Q: What does HISS give for TaRuCoNi [Pmmm]?
A: The net magnetic moment is 1.68 μB per formula unit.

Q: What does DFT (PBEsol) give for NdMg5Ni [Cmcm] (remark: 4f moments left out)?
A: The total magnetic moment is 0.00 μB per formula unit.

Task: estimate the DFT (r2SCAN) result for SrBi6S4 [R-3m].
Answer: magnetic moment per formula unit 0.00 μB

Task: estimate the mBEEF result for Cs2RuF6 [P-3m1] (remark: another spin order may be lower).
Answer: net magnetic moment per formula unit 2.00 μB

Task: estimate the DFT (r2SCAN) result for Li2AuIn2 [I41/amd].
Answer: total magnetic moment per formula unit 0.00 μB

Task: estimate the DFT (r2SCAN) result for LiLuScTaO6 [Pc].
Answer: magnetic moment 0.00 μB/formula unit

Task: estimate the DFT (r2SCAN) result for Ni6GeSiB [P-6].
Answer: net magnetic moment 0.00 μB/formula unit

Q: What does r2SCAN+rVV10 give for NiZrSe5 [P2_1/m] (remark: the magnetic order is undecided)?
A: The net magnetic moment per formula unit is 0.19 μB.

Task: estimate the DFT (r2SCAN) result for PaNiAg4 [C2] (remark: the magnetic order is undecided).
Answer: magnetic moment 0.09 μB/formula unit

Q: What does DFT (r2SCAN) give for YNO4 [I4_1/amd]?
A: The magnetic moment is 0.00 μB per formula unit.

Task: estimate the r2SCAN+U result for K2CoCr4O14·2H2O [P-1].
Answer: net moment per formula unit 3.00 μB

Q: What does r2SCAN+U give for Cs3NiO2(O2)2 [C2/c] (remark: the magnetic order is undecided)?
A: The net moment per formula unit is 2.0 μB.

Task: estimate the revTPSS result for CuZnO2 [P-4m2].
Answer: total spin moment 0.97 μB per formula unit

Task: estimate the hybrid DFT (HSE06) result for FeSi2 [I4/mmm] (remark: another spin order may be lower).
Answer: net moment 1.98 μB/formula unit

Q: What does DFT (r2SCAN) give for corundum-type Tl2O3?
A: The magnetic moment is 0.00 μB per formula unit.

Q: What does DFT (r2SCAN) give for NbNiBe4 [Cmmm]?
A: The total spin moment is 0.00 μB per formula unit.

Task: estimate the DFT (r2SCAN) result for Li12U3WN12 [Im-3m].
Answer: total spin moment 0.00 μB/formula unit

Q: What does r2SCAN+rVV10 give for RbK2Au3As2 [R-3m]?
A: The net magnetic moment is 0.00 μB/formula unit.

Task: estimate the DFT (r2SCAN) result for Mg4In [I4/m].
Answer: net moment 0.00 μB per formula unit

Q: What does r2SCAN+U give for Na3MnF6 [P21/c]?
A: The magnetic moment is 4.0 μB per formula unit.

Q: What does DFT (r2SCAN) give for KCuHfSe3 [P2_1/m]?
A: The net magnetic moment per formula unit is 0.00 μB.

Q: What does r2SCAN+rVV10 give for Hg4Se3S [Pmn21]?
A: The net moment is 0.00 μB/formula unit.

Q: What does DFT (LDA) give for Mn2FeRuNi2Ga2 [P-4m2] (remark: another spin order may be lower)?
A: The net magnetic moment is 7.83 μB/formula unit.

Q: What does v2-sregTM give for AmI3 [P6_3/m] (remark: another spin order may be lower)?
A: The net magnetic moment is 6.0 μB/formula unit.

Task: estimate the r2SCAN+D4 result for Sc2TiN2 [P-3m1].
Answer: total magnetic moment per formula unit 0.00 μB

Task: estimate the DFT (r2SCAN) result for K2NaMnH5 [I4/mcm].
Answer: total magnetic moment 0.00 μB/formula unit

Q: What does r2SCAN+rVV10 give for Ni6Sn2Sb [I4mm]?
A: The magnetic moment per formula unit is 0.00 μB.

Q: What does r2SCAN+rVV10 give for AuSbTe [P3m1]?
A: The total spin moment is 0.00 μB per formula unit.

Task: estimate the HSE06+D3 result for Co3Sn2S2 [R-3m].
Answer: net magnetic moment 3.00 μB/formula unit

Q: What does hybrid DFT (HSE06) give for Lu6Ge4O17 [P2/c]?
A: The magnetic moment per formula unit is 0.00 μB.

Task: estimate the DFT (r2SCAN) result for Sc10NiZn3 [P6_3/mmc].
Answer: total magnetic moment 0.00 μB/formula unit

Q: What does DFT (r2SCAN) give for Sc2NiSi [Amm2]?
A: The magnetic moment is 0.00 μB/formula unit.